DFT results

Task: estimate the r2SCAN+rVV10 result for ZnIn2Te2S2 [P1].
Answer: stiffness coefficient c24 9.8 GPa, stiffness coefficient c25 0.0 GPa, stiffness coefficient c26 0.1 GPa, stiffness coefficient c34 10.0 GPa, stiffness coefficient c35 0.2 GPa and stiffness coefficient c36 0.2 GPa

Task: estimate the r2SCAN+rVV10 and r2SCAN result for monoclinic InSbSe [Cm].
Answer: stiffness coefficient c44 14.0 GPa, stiffness coefficient c55 10.5 GPa, stiffness coefficient c66 9.6 GPa, stiffness coefficient c15 2.0 GPa, stiffness coefficient c25 -4.3 GPa and stiffness coefficient c35 -6.1 GPa

Task: estimate the DFT (r2SCAN) result for orthorhombic Ba2AgAu3 [Fmmm].
Answer: stiffness coefficient c44 15.8 GPa, stiffness coefficient c55 20.8 GPa and stiffness coefficient c66 21.2 GPa

Q: What does r2SCAN+rVV10 give for orthorhombic RbSrCl3 [Pnma]?
A: The stiffness coefficient c44 is 6.0 GPa, the stiffness coefficient c55 is 12.4 GPa and the stiffness coefficient c66 is 9.4 GPa.

Q: What does DFT (r2SCAN) give for NaY(SeO3)2 [Pna21]?
A: The stiffness coefficient c11 is 61.0 GPa, the stiffness coefficient c12 is 32.8 GPa, the stiffness coefficient c13 is 29.3 GPa, the stiffness coefficient c22 is 49.7 GPa, the stiffness coefficient c23 is 14.6 GPa and the stiffness coefficient c33 is 104 GPa.

Q: What does r2SCAN+rVV10 give for monoclinic Ba5LaS6 [C2/m]?
A: The stiffness coefficient c46 is 14.9 GPa.

Q: What does r2SCAN+rVV10 give for triclinic C16H14IN3O2 [P1]?
A: The stiffness coefficient c24 is -0.8 GPa, the stiffness coefficient c25 is -0.5 GPa, the stiffness coefficient c26 is 0.0 GPa, the stiffness coefficient c34 is 3.2 GPa, the stiffness coefficient c35 is 8.2 GPa and the stiffness coefficient c36 is 0.5 GPa.

Task: estimate the DFT (r2SCAN) result for rhombohedral Ag2SnSe2 [R-3m].
Answer: stiffness coefficient c11 107 GPa, stiffness coefficient c12 45.1 GPa, stiffness coefficient c13 44.1 GPa, stiffness coefficient c33 76.4 GPa, stiffness coefficient c44 16.3 GPa and stiffness coefficient c14 -19.6 GPa